## Zr₁₂Zn₃In [P4/mmm]
DFT (r2SCAN) results
avg. Bader charge (Zr): 0.47 e
avg. Bader charge (Zn): -1.39 e
avg. Bader charge (In): -1.51 e

## Ba₂DyNpO₆ [C2/m]
DFT (r2SCAN) results
CBM effective mass: 16.00 m_e

## Mg₅Zr₃ [P4/mmm]
DFT (r2SCAN) results
reflectance at 450 nm: 75 %
reflectance at 550 nm: 80 %
reflectance at 633 nm: 81 %
reflectance at 650 nm: 81 %

## CrCo2InC [P4/mmm]
DFT (r2SCAN) results
plasma frequency: 3.57 eV
Fermi velocity vF (rms): 3.12 ×10⁵ m/s
resistivity–mean free path product (ρλ): 13.4 ×10⁻¹⁶ Ω m²
lowest free-carrier plasma energy: 3.10 eV
largest intraband plasma frequency: 4.36 eV
ρλ product along the best axis: 9.31 ×10⁻¹⁶ Ω m²

## ScInTe₂ [R-3m]
SG4 results
calculated energy band gap: 0.0 eV

## amorphous Si67Ca33 oxynitride with 59% N
r2SCAN with HSE06's shift results
remark: a learned potential made the glass
calculated Tauc gap energy ET: 4.780 eV
refractive index at 633 nm: 1.869

## CuMnZrS₄ [Imma]
DFT (r2SCAN) results
per-axis rms displacement of Cu atoms from equilibrium at 298 K: 0.112 Å
per-axis rms displacement of Mn atoms from equilibrium at 298 K: 0.095 Å
per-axis rms displacement of Zr atoms from equilibrium at 298 K: 0.107 Å
per-axis rms displacement of S atoms from equilibrium at 298 K: 0.100 Å

## Gd₂Ni₂O₅ [Pmc2₁]
r2SCAN+U results
volume per atom: 12 Å3/atom

## Ta₄FeRh [P4/mcc]
DFT (r2SCAN) results
EFG tensor eigenvalue Vzz for Rh: -4.82 ×10²¹ V/m²
asymmetry parameter of the electric field gradient at Rh: 0.00

## Ti₂CrAg [P4/mmm]
DFT (r2SCAN) results
elastic stiffness C11: 213 GPa
elastic stiffness C12: 47.9 GPa
elastic stiffness C13: 94.2 GPa
elastic stiffness C33: 115 GPa
elastic stiffness C44: 72.8 GPa
elastic stiffness C66: 34.2 GPa

## SrCuNiP2 [I-4m2]
HSEsol results
calculated energy band gap: 0.0 eV

## SrMgCr₂O₈ [P-3m1], free holes
r2SCAN with spin–orbit coupling results
Seebeck coefficient α for a doping density of 1e+18/cm³ at 600 K: 711 μV K⁻¹
Seebeck coefficient α for a doping density of 1e+19/cm³ at 600 K: 513 μV K⁻¹
Seebeck coefficient α for a doping density of 1e+20/cm³ at 600 K: 315 μV K⁻¹
Seebeck coefficient α for a doping density of 1e+21/cm³ at 600 K: 133 μV K⁻¹